Computed values

Within r2SCAN+U and HSE06, monoclinic LiSrCoF6 (space group P21/c, monoclinic) is found to have a maximum polar LO phonon wavenumber of 612 cm-1.
Within r²SCAN, MgFePd4Ga2 (space group P4/mmm) is found to have a ρλ product along the least favorable axis of 15.5 ×10⁻¹⁶ Ω m².
Sc3CoPd2 (space group P4/mmm) was studied in BLYP, where its formation energy from the elements equals -0.79 eV atom⁻¹.
Within r²SCAN, CsNa3Pa4O12 (space group Im-3) is found to have an E(VB) − E(VB−1) of 0.00 eV.
monoclinic BaZrGeO5 (space group C2/c, monoclinic) was studied in N12-SX, where its theoretical E_gap equals 5.56 eV.
Within r²SCAN, CoAlCr4S8 (space group F-43m) is found to have an energy above the hull (EAH) of 0.0 meV/atom, a cohesive energy (E_coh) of 4.32 eV atom⁻¹ and a density of 3.72 g cm⁻³.
Hf2MoCo (space group P4/mmm) was studied in r²SCAN, where its ρλ product along the least favorable axis equals 13.6 ×10⁻¹⁶ Ω m².
Within r²SCAN, Zr3AsP2 (space group P63/mmc) is found to have a bare conduction-electron plasma energy Ep of 3.93 eV, a smallest principal Drude plasma energy ħω_p of 3.73 eV, a ħω of the lowest plasmon of 18.80 eV, a −ε1/ε2 at 633 nm of 0.45, a solar absorptivity of the opaque material of 41 % and a visible light transmission (VLT) through a 10 nm film of 40 %.